First-principles data

Crystal, Space group, System, Functional, Remark, Result, lab value
ZrNbSe4, C2/m, -, r2SCAN+rVV10, -, ρλ product along the least favorable axis 157 ×10⁻¹⁶ Ω m², -
rhombohedral Y2Fe3Al, #166, -, r2SCAN, -, highest magnetic moment on any atom 2.59 μ_B; saturation magnetic polarisation Js 0.00 T; unsigned degree of spin polarisation at EF 0.00 %; magnetic energy difference ΔE = E_other − EFM (lowest-energy other order) -83 meV per magnetic atom, -
orthorhombic Ba2Sr2La2Cu6O13, #42, -, r2SCAN+U, -, theoretical electronic band gap 1.03 eV, -
monoclinic H3PO4, #14, -, r2SCAN, -, ΔEf -1.59 eV/atom, formation enthalpy -1279 kJ/mol (298.15 K)
rhombohedral ordered Ga0.2Al0.8N, #160, -, r2SCAN, without LO-TO splitting, highest Γ-point phonon frequency 865 cm⁻¹, -
tetragonal Cs4PaSe4, #121, -, r2SCAN+rVV10, -, energy above the convex hull 87 meV atom⁻¹; cohesion energy 3.74 eV/atom; crystallographic density Dx 4.51 g/cm³; heat of formation with spin-orbit effects included -1.436 eV/atom, -
orthorhombic MgVO3, #63, "Va_V× center, V-rich limit", r2SCAN+U, -, change in total magnetization 5 μ_B, -
monoclinic Mn3Ga2Al2, #12, -, r2SCAN, -, zz component of the Ga electric-field-gradient tensor in its principal axis system 4.74 ×10²¹ V/m²; gallium electric field gradient (EFG) asymmetry parameter 0.70; unsigned quadrupole coupling constant (QCC) of Ga 19.6 MHz; frequency of the uppermost Ga NQR line 10.6 MHz; zz component of the Al electric-field-gradient tensor in its principal axis system 0.62 ×10²¹ V/m²; aluminum electric field gradient (EFG) asymmetry parameter 0.14, -